DFT results

[PET-OMat-S (machine-learned potential)] Cl12Cs4HfSn (space group No. 166), -1.5% equibiaxial strain in (10-10): E_strain = 0.774 meV per atom, mean in-plane stress σ_∥ (positive = tensile) = -0.246 GPa